| formula | space group | theory | result |
|---|---|---|---|
| K$_3$ScCl$_6$ | No. 148 | hybrid DFT (HSE06) | unit cell volume (hexagonal axes) 935.4 Å³; number of atoms in the cell 30 |
| MgPtAgZn | No. 216 | DFT (r2SCAN) | unit cell volume (16 atoms) 248.6 Å³ |
| SiSn | No. 12 | PET-MAD-S 1.6 (machine-learned potential) | unit cell volume 437.3 Å³; number of formula units Z 8; volume per atom 27.33 Å³ |
| LaInSi | Pmmm | PET-MAD-S 1.6 (machine-learned potential) | unit cell volume (6 atoms) 151.5 Å³; volume per atom 25.25 Å³ |